Simulation summary

crystal & symmetry & functional & result \\
\hline
Cu$_2$ZnPbSe$_4$ & #82 & PET-OMat-S (machine-learned potential) & conventional cell volume 393.7 Å³; number of formula units Z 2 \\
NaRuO$_3$ & #74 & DFT-r2SCAN & conventional cell volume 215.2 Å³; number of formula units Z 4 \\
Pb$_2$AlNbO$_6$ & #225 & DFT-PBEsol & conventional cell volume 478.5 Å³; number of formula units Z 4; volume per atom 11.96 Å³ \\
TiV$_2$Au & #40 & DFT-r2SCAN & conventional cell volume (16 atoms) 243.2 Å³ \\
ferroelectric perovskite CdTiO$_3$ & #33 & DFT-HSE06 & conventional cell volume (20 atoms) 219.8 Å³ \\
cubic SrTiO3 & Pm-3m & PET-MAD-S 1.6+D3(BJ) (machine-learned potential) & conventional cell volume 59.01 Å³; number of formula units Z 1 \\
In$_2$GeTe & #122 & HSEsol & conventional cell volume 506.6 Å³; number of atoms in the cell 16; volume per atom 31.66 Å³ \\
Re$_2$Ti$_2$S$_3$Te$_5$ & #156 & rVV10 & conventional cell volume 289.6 Å³; number of formula units Z 1 \\